Calculated properties

[DFT-PBEsol] tetragonal La2Ni4InSi3 (space group P-4m2, tetragonal): unit cell volume = 166.8 Å³, number of formula units Z = 1, volume per atom = 16.68 Å³
[DFT-HSE06] orthorhombic YIn (space group Cmcm, orthorhombic) (remark: doubtful: it relaxed to a cell whose proportions differ from the given one's by over 8%): volume of the conventional unit cell (8 atoms) = 227.1 Å³, volume per atom = 28.39 Å³
[DFT-r2SCAN] tetragonal NbAgGa2 (space group P4/mmm, tetragonal): unit cell volume = 64.66 Å³, number of atoms in the cell = 4
[DFT-r2SCAN] monoclinic CaZn3Si2 (space group C2/m, monoclinic): cell volume = 427.0 Å³, number of atoms in the cell = 24
[DFT-r2SCAN] ThCr2Si2-type SrCo2Si2 (space group I4/mmm): unit-cell volume = 165.3 Å³, number of atoms in the cell = 10, volume per atom = 16.53 Å³
[DFT-PBE] orthorhombic W2Mo2Ge3Si5 (space group Amm2, orthorhombic): volume of the conventional unit cell (24 atoms) = 344.3 Å³
[DFT-r2SCAN] orthorhombic Sc2Se (space group Pnma, orthorhombic): unit cell volume (12 atoms) = 245.8 Å³, volume per atom = 20.48 Å³
[r2SCAN+rVV10] tetragonal NaLiS (space group P4/nmm, tetragonal): unit cell volume (6 atoms) = 112.9 Å³
[r2SCAN+rVV10] tetragonal CsRbCl2 (space group P4/mmm, tetragonal): unit-cell volume = 253.9 Å³, number of formula units Z = 2, volume per atom = 31.74 Å³
[DFT-PBEsol] tetragonal EuAgSn3 (space group I4mm, tetragonal): volume of the conventional unit cell = 266.8 Å³, number of atoms in the cell = 10, volume per atom = 26.68 Å³
[DFT-HSE06] tetragonal LiBaNbO4 (space group I-4, tetragonal): volume of the unit cell = 232.4 Å³, number of formula units Z = 2
[DFT-r2SCAN] tetragonal YPd5Se (space group P4/mmm, tetragonal): unit cell volume (7 atoms) = 121.3 Å³
[DFT-r2SCAN] tetragonal WNi8 (space group I4/mmm, tetragonal): volume of the unit cell (18 atoms) = 197.1 Å³
[rVV10] ZrSnTe4 (space group P2/m): conventional cell volume (Z = 1) = 198.8 Å³
[DFT-r2SCAN] MoRhB (space group Pnma): unit cell volume (12 atoms) = 139.4 Å³
[SevenNet-l3i5 (machine-learned potential)] tetragonal AgAu2N (space group P4/mmm, tetragonal): volume of the conventional unit cell = 79.71 Å³, number of atoms in the cell = 4